Calculated properties

InGaPAs [Pmm2, no. 25], under biaxial strain of +0.8% in the (001) plane | hybrid DFT (HSE06) | longest In–neighbour distance in the first coordination sphere 2.611 Å | out-of-plane strain ε<sub>⊥</sub> for the (001) orientation -0.733 %